First-principles data

1. Ta2ScYO8 [P2, no. 3]: MACE-MPA-0 (machine-learned potential) volume of the conventional unit cell 151.2 Å³, number of formula units Z 1, volume per atom 12.60 Å³
2. WTa2CN2 [Pm, no. 6]: DFT-HSE06 unit cell volume 67.02 Å³, number of atoms in the cell 6, volume per atom 11.17 Å³
3. InY7O12 [Pm, no. 6]: r²SCAN+rVV10 conventional cell volume 252.5 Å³, number of atoms in the cell 20
4. Fe4VTa [F-43m, no. 216]: DFT-r2SCAN conventional cell volume 309.1 Å³, number of formula units Z 4
5. HgMgS2 [R-3m, no. 166]: PET-OMat-S+D3(BJ) (machine-learned potential) cell volume V (hexagonal axes) 282.8 Å³, number of formula units Z 3
6. BaCd2Pd [Cmcm]: DFT-r2SCAN unit cell volume (Z = 4) 421.9 Å³, volume per atom 26.37 Å³
7. ZnCd3 [Pm-3m, no. 221]: DFT-PBE unit cell volume (4 atoms) 81.86 Å³, volume per atom 20.46 Å³
8. ScTlF6 [R-3, no. 148]: r²SCAN+rVV10 unit cell volume (hexagonal axes) 343.0 Å³, number of atoms in the cell 24
9. Sr8SiGe3O16 [P1]: DFT-r2SCAN unit cell volume 413.1 Å³, number of formula units Z 1, volume per atom 14.75 Å³
10. NbTiPbBaO6 [I4/mmm, no. 139]: DFT-PBEsol cell volume V 514.0 Å³, number of formula units Z 4, volume per atom 12.85 Å³
11. GeSi3O8 [C2, no. 5]: LDA+U cell volume V (24 atoms) 295.3 Å³
12. CuSr2 [I4/mmm, no. 139]: DFT-PBEsol conventional cell volume 198.7 Å³, number of formula units Z 2